r2SCAN+rVV10 predicts that a-Si64N36 (at.%, 2.281 g/cc) (remark: a learned potential made the glass) has a vibrational entropy at 300 K of 1.73 k_B per atom and a zero-point vibrational energy of 86.7 meV/atom.

DFT (r2SCAN) gives Pd7Mn (#225) a heat capacity at constant volume (50 K) of 63.2 J/(mol K), a heat capacity at constant volume (100 K) of 139.2 J/(mol K), a heat capacity at constant volume (200 K) of 180.8 J/(mol K), a heat capacity at constant volume (298 K) of 191.2 J/(mol K), a heat capacity at constant volume (600 K) of 197.6 J/(mol K) and a heat capacity at constant volume (1000 K) of 198.4 J/(mol K).

PBEsol+DMFT predicts that NbPt (Pm-3m) has an electronic heat capacity coefficient of 8.768 mJ/(mol K²).

DFT (r2SCAN) gives Nb3B2 (#127) an energy above hull (E_hull) of 0.0 meV/atom, a cohesion energy of 7.05 eV atom⁻¹, a density of states at the Fermi level of 0.27 per eV per atom, a bare Sommerfeld coefficient of 3.15 mJ/(mol K²) and a theoretical density of 7.86 g/cm³. In experiments on it, the density is 8 g/cm³ (X-ray).

DFT (r2SCAN) gives Ta3CaS6 (#193) an energy above hull (E_hull) of 0.0 meV/atom, a cohesion energy of 5.91 eV atom⁻¹, a density of states at the Fermi level of 0.34 per eV per atom, a bare Sommerfeld coefficient of 7.9 mJ/(mol K²), a theoretical density of 6.20 g/cm³ and a ΔEf with SOC of -1.539 eV atom⁻¹.

r2SCAN+rVV10, harmonic, at constant volume gives ordered Mg0.25Cd0.75Te (#215) a harmonic heat capacity CV at 298 K (r2SCAN) of 48.2 J/(mol K).

r2SCAN+rVV10 gives Ca5GeBr12 (C2/m) a phonon contribution to the entropy (T = 50 K) of 139 J/(mol K), a phonon contribution to the entropy (T = 100 K) of 333 J/(mol K), a phonon contribution to the entropy (T = 200 K) of 599 J/(mol K), a phonon contribution to the entropy (T = 298 K) of 770 J/(mol K), a phonon contribution to the entropy (T = 600 K) of 1078 J/(mol K) and a phonon contribution to the entropy (T = 1000 K) of 1307 J/(mol K).

DFT (r2SCAN) predicts that Pd3CoGe4 (#6) has an energy above hull (E_hull) of 18 meV/atom, a cohesion energy of 4.39 eV atom⁻¹, a density of states at the Fermi level of 0.28 per eV per atom, a bare Sommerfeld coefficient of 5.20 mJ/(mol K²) and a theoretical density of 9.04 g/cm³.